Computed values

Within SevenNet-0 (machine-learned potential), In4AlP3Sb2 in Imm2 (P = 2 GPa) (remark: without LO-TO splitting) is found to have a highest phonon wavenumber at q = 0 (without LO–TO splitting) of 361 cm-1.
Within a dielectric-dependent hybrid + SOC, β-Al1.5In0.5O3/β-Ga2O3 on β-AlGaO3(010) is found to have a conduction band lineup (second layer measured from the first layer) of -0.747 eV, a computed energy gap of the first layer of 6.210 eV and a computed energy gap of the second layer of 5.234 eV.
Bi2OS2 in Cmc21 was studied in r2SCAN, where its n-type DOS effective mass equals 0.88 m0, its effective density of states in the conduction band at 300 K equals 2.1e+19 per cm³, its ΔE to next CB equals 0.16 eV, its hole effective mass equals 0.68 m0, its DOS effective mass m*_DOS (holes) equals 1.1 m0 and its Nv at 300 K equals 2.7e+19 per cm³.
A Nb_Ti center in Ti4Co7Ge6 in Im-3m (substituted fraction x = 1/8) was studied in AM05, where its density of states within about 0.4 eV of the Fermi energy equals 0.818 states/eV per atom.
Within r2SCAN, BeGeN2 in Pna2_1 is found to have a net magnetic moment μ of 0.00 μ_B/atom.
Hf2SnV2Se10 in P-3m1 was studied in LDA, where its V/N equals 21.5 A^3/atom.
Within r2SCAN, Y2Ni4Ge3Si in P-4m2 is found to have an ε1 at 633 nm of -3.8 and an imaginary dielectric function ε2(633 nm) of 13.
K2CoV2O7 in P-42_1m was studied in r2SCAN+U, where its thermal-conductivity-weighted median phonon mean free path Λ50 at 300 K (Boltzmann transport, r2SCAN with Hubbard U) equals 8.5 nm, its four-phonon scattering fraction for heat-carrying modes at 300 K from the Boltzmann transport equation with r2SCAN+U equals 30.6 % and its increase in κL for isotopically pure versus natural material at 300 K in r2SCAN+U equals 0.4 %.